Simulation summary

We ran PBEsol0+SOC on SnHg2ZnS4 (I-42m) and found that its unit cell volume (16 atoms) is 396.8 Å³.
When defect chalcopyrite zinc thiogallate (I-4, no. 82) is calculated with PBEsol, the unit cell volume (14 atoms) is 285.1 Å³.
We ran LDA on MgCdTeS (Cm, no. 8) and found that its unit cell volume is 444.3 Å³ and its number of formula units Z is 4.
When YMnW2O8 (P2, no. 3) is calculated with r²SCAN+U, the unit cell volume is 286.8 Å³, the number of atoms in the cell is 24 and the volume per atom is 11.95 Å³.
When MgCu5Al2 (I41/amd, no. 141) is calculated with r2SCAN, the unit cell volume (Z = 4) is 414.4 Å³ and the volume per atom is 12.95 Å³.
When TaNiAs (P63/mmc) is calculated with MS-PBEl, the unit cell volume (6 atoms) is 85.94 Å³ and the volume per atom is 14.32 Å³.
When alpha-strontium metatantalate is calculated with r²SCAN+rVV10, the unit cell volume is 469.4 Å³ and the number of formula units Z is 4.
When MnRh5Pt6 (Immm, no. 71) is calculated with r2SCAN, the unit cell volume (Z = 2) is 349.0 Å³ and the volume per atom is 14.54 Å³.
When Re2Al (I4/mmm) is calculated with PBEsol, the unit cell volume (6 atoms) is 84.60 Å³.
We ran r²SCAN+rVV10 on GaS (gallium(II) sulfide) (P-62c, no. 190) and found that its unit cell volume is 1248 Å³ and its number of formula units Z is 28.
We ran PET-OMAD-S (machine-learned potential) on In5AlP6 (P3m1, no. 156) and found that its unit cell volume is 294.4 Å³ and its number of formula units Z is 1.
We ran PBEsol on Ti3Pb (Cmcm, no. 63) and found that its unit cell volume (16 atoms) is 286.6 Å³ and its volume per atom is 17.91 Å³.
We ran vdW-DF-cx on K5Cl4I (R-3m, no. 166) and found that its unit cell volume (hexagonal axes) is 1010 Å³, its number of formula units Z is 3 and its volume per atom is 33.67 Å³.
When MgSnN2 (magnesium tin nitride) (P3m1, no. 156) is calculated with RPBE, the unit cell volume is 60.61 Å³, the number of atoms in the cell is 4 and the volume per atom is 15.15 Å³.
When BeCu2SiSe4 (Amm2, no. 38) is calculated with PET-MAD-S 1.6 (machine-learned potential), the unit cell volume is 316.3 Å³ and the number of formula units Z is 2.
We ran HSE06+D3 on Al2TeSe (P-3m1, no. 164) and found that its unit cell volume (8 atoms) is 214.4 Å³ and its volume per atom is 26.80 Å³.